DFT results

Q: What does r2SCAN give for In₂O₃ in C2/m, #12?
A: The static permittivity is 15.5.